Calculated properties

| formula | symmetry | method | formation energy [eV/atom] |
|---|---|---|---|
| rhombohedral PbZn3Te4 | R3m | LDA | -0.31 |